{"formula": "La2NCl3", "sg": "Ibam, orthorhombic", "xc": "DFT (r2SCAN)", "distance to the convex hull [meV/atom]": 0.0, "atomisation energy per atom [eV atom⁻¹]": 5.31, "ρ_calc [g/cm³]": 4.46}
{"formula": "C3H4BN2Cl3", "sg": "P-1, triclinic", "xc": "r2SCAN+rVV10", "distance to the convex hull [meV/atom]": 143, "atomisation energy per atom [eV atom⁻¹]": 4.53, "ρ_calc [g/cm³]": 1.81}
{"formula": "EuGd2BeO5", "sg": "P2_1/c, monoclinic", "xc": "DFT (r2SCAN)", "distance to the convex hull [meV/atom]": 0.0, "atomisation energy per atom [eV atom⁻¹]": 6.56, "ρ_calc [g/cm³]": 8.51}
{"formula": "RbBiIn2I6", "sg": "R3, rhombohedral", "xc": "r2SCAN+rVV10", "distance to the convex hull [meV/atom]": 92, "atomisation energy per atom [eV atom⁻¹]": 2.43, "ρ_calc [g/cm³]": 4.62, "ΔH_f (incl. SOC) [eV atom⁻¹]": -0.655}
{"formula": "Cs2CdTiS4", "sg": "Fddd, orthorhombic", "xc": "r2SCAN+rVV10", "distance to the convex hull [meV/atom]": 32, "atomisation energy per atom [eV atom⁻¹]": 3.92, "ρ_calc [g/cm³]": 3.64}
{"formula": "Fr2CuF6", "sg": "I4/mmm", "xc": "DFT (r2SCAN)", "distance to the convex hull [meV/atom]": 0.0, "ρ_calc [g/cm³]": 5.44, "ΔH_f (incl. SOC) [eV atom⁻¹]": -2.181}
{"formula": "Cs2YNpO6", "sg": "R-3m, rhombohedral", "xc": "DFT (r2SCAN)", "distance to the convex hull [meV/atom]": 88, "atomisation energy per atom [eV atom⁻¹]": 5.47, "ρ_calc [g/cm³]": 6.15, "ΔH_f (incl. SOC) [eV atom⁻¹]": -2.822}
{"formula": "BaYCuSe3", "sg": "P2_1/m, monoclinic", "xc": "r2SCAN+rVV10", "distance to the convex hull [meV/atom]": 36, "atomisation energy per atom [eV atom⁻¹]": 4.96, "ρ_calc [g/cm³]": 5.46}